[PBE0] ScAl3B2N6 in #156, at 10 GPa: calculated energy band gap = 4.1 eV
[G0W0 with spin-orbit coupling] Mg3GeN3 in #148: calculated energy band gap = 3.5 eV
[HSE] Tl2Ba2O5 in #62: calculated energy band gap = 1.2 eV
[HSE] Ca9Cu2Zn4O14 in #12: calculated energy band gap = 3.5 eV